| crystal | symmetry | system | method | semilocal electron affinity χ = E_vac − EC [eV] | E_vac − E_VBM (semilocal DFT) [eV] |
|---|---|---|---|---|---|
| (100)-oriented cation-ordered rock salt Li3NbO4 surface | - | - | r2SCAN | 2.01 | 6.60 |
| La2Ti2O7 | P21 | (001) surface | r²SCAN+rVV10 | 3.62 | 6.91 |